DFT results

r2SCAN run on K2Ti8O17 (space group C2/m) finished: unit cell volume (Z = 2) = 710.1 Å³
rVV10 run on ordered ReS0.5Se0.5Te (space group R3m) finished: unit cell volume (hexagonal axes, 18 atoms) = 414.7 Å³
rev-vdW-DF2 run on Sn2GeTe6 (space group R-3) finished: unit cell volume (hexagonal axes, Z = 3) = 812.7 Å³, volume per atom = 30.10 Å³
PET-OMAD-S (machine-learned potential) run on YNi2Si2 (space group I4/mmm) finished: unit cell volume (10 atoms) = 145.7 Å³